Computed values

Formula, Symmetry, Functional, Result
LiPbH3, Pm-3m, LDA, unit cell volume (5 atoms) 50.23 Å³
K₂CAs₂, "I4/mmm, no. 139", PBEsol, unit cell volume 376.5 Å³; number of formula units Z 2
Y3ZnN, P4/mmm, SevenNet-0 (machine-learned potential), volume of the unit cell 107.6 Å³; number of atoms in the cell 5
Zn₃Hg₃Se₅Te, "P3m1, no. 156", LDA, unit-cell volume (12 atoms) 316.8 Å³